Calculated properties

| Compound | Symmetry | Functional | Remark | Result | expt. |
|---|---|---|---|---|---|
| Pd<sub>3</sub>Se<sub>4</sub> | C2/m, monoclinic | DFT-r2SCAN | - | density 7.66 g/cc; formation energy ΔE<sub>cp</sub> relative to the most competing phases 73 meV atom⁻¹; cohesive energy per atom 3.49 eV/atom; N(E<sub>F</sub>) 0.33 per eV per atom | - |
| BaHfSe3 | C2/c | r2SCAN+rVV10 | elastically unstable | density 6.50 g/cc | - |
| beta-Sr<sub>2</sub>VO<sub>4</sub> | - | r2SCAN+U | - | density 4.67 g/cc; formation energy ΔE<sub>cp</sub> relative to the most competing phases 8 meV atom⁻¹ | - |
| calcium hexafluorosilicate | R-3, rhombohedral | DFT-HSE06 | doubtful: the pseudopotential, basis or grid may have caused an error | density 2.530 g/cc | CaSiF6 (phase not stated): density = 2.66 g/cm³ (291 K) |
| Pt<sub>5</sub>Ni<sub>3</sub> | Cmmm, orthorhombic | DFT-r2SCAN | - | density 17.36 g/cc; average nearest-neighbor distance ⟨d<sub>NN</sub>⟩ 2.633 Å; unit-cell parameter a 7.455 Å; b-axis lattice constant 7.704 Å; unit-cell parameter c 3.836 Å; mean distance between the platinum site and the 12 closest atoms 2.696 Å | - |
| calcium nitride | Pnma, orthorhombic | DFT-r2SCAN | - | density 3.06 g/cc; formation energy ΔE<sub>cp</sub> relative to the most competing phases 118 meV atom⁻¹; cohesive energy per atom 4.00 eV/atom | Ca3N2 (cubic, Ia-3): density = 2.63 g/cm³ (X-ray) |
| S-Sb-As-Si glass (10 at.% Sb, 9 at.% As and 5 at.% Si, balance S) | - | a learned potential | the network and its density may be an artifact of the potential | density 2.673 g/cc; total atomic number density 36.022 atoms/nm³ | - |
| Cr3MnGa2 | P4mm | DFT-r2SCAN | elastically unstable | density 6.96 g/cc | - |